AM05 gives Ni₄Te₃SO₄ (I4mm) a magnetic moment per formula unit of 0.23 μB.
r²SCAN predicts that NdCoC₂ (Amm2) (remark: 4f moments left out) has a net moment of 0.00 μB/formula unit.